Computed values

At the EAM (force field) level, cubic AgAl$_3$ in Pm$\bar{3}$m, No. 221 shows a unit cell volume of 66.78 Å³, a number of atoms in the cell of 4 and a volume per atom of 16.70 Å³.
At the PET-MAD-S 1.6 (machine-learned potential) level, orthorhombic caesium lead fluoride (CsPbF$_3$) in Amm2, No. 38 shows a unit cell volume (Z = 4) of 445.9 Å³ and a volume per atom of 22.29 Å³.
At the DFT (PBEsol) level, hexagonal Hf$_3$Zr$_3$FeSn$_2$ in P$\bar{6}$2m, No. 189 shows a unit cell volume (Z = 1) of 183.6 Å³.
At the MACE-MPA-0 (machine-learned potential) level, monoclinic BaNaCuO$_2$ in C2/c, No. 15 shows a unit cell volume of 358.9 Å³ and a number of atoms in the cell of 20.